Sr2ThO4 [Pbam] (compare: mixture) was studied in DFT (PBEsol), where its V0 (PBEsol) equals 16.65 Å³ per atom and its E_form at the PBEsol level equals -3.272 eV/atom. Within DFT (PBEsol), BaAl2 [Fd-3m] (compare: elements) is found to have a V0 (PBEsol) of 24.62 Å³ per atom and an E_form at the PBEsol level of -0.256 eV/atom. MgTa3H5 [Cm] (compare: mixture) was studied in DFT (PBEsol), where its V0 (PBEsol) equals 9.31 Å³ per atom and its E_form at the PBEsol level equals -0.238 eV/atom. Within DFT (PBEsol), Li6PbSi [P4/mmm] (compare: mixture) is found to have a V0 (PBEsol) of 16.06 Å³ per atom and an E_form at the PBEsol level of -0.282 eV/atom.